Computed values

According to r2SCAN, Os2Pa [C222_1] has a unit cell volume of 857.8 Å³ and a number of atoms in the cell of 48. According to HSE06+D3, Nb3SBr7 [P3m1] has a unit cell volume (Z = 1) of 262.8 Å³ and a volume per atom of 23.89 Å³. According to r2SCAN+rVV10, Ta4SiTe4 [Ibam] has a unit cell volume (36 atoms) of 946.1 Å³. At the PET-OMat-S (machine-learned potential) level, Ga5InP6 [Pmm2] shows a unit cell volume of 260.7 Å³ and a number of formula units Z of 1. At the r2SCAN level, IrYO5 [C2/c] shows a unit cell volume (28 atoms) of 388.4 Å³ and a volume per atom of 13.87 Å³. At the PET-OMAD-S (machine-learned potential) level, Pb2W [P6_222] shows a unit cell volume of 195.6 Å³ and a number of formula units Z of 3. At the LAK level, BeAu2SiTe4 [I-4] shows a unit cell volume of 461.1 Å³ and a number of atoms in the cell of 16. According to MACE-MPA-0 (machine-learned potential), LaMoO4 [C2/c] has a unit cell volume (24 atoms) of 340.8 Å³.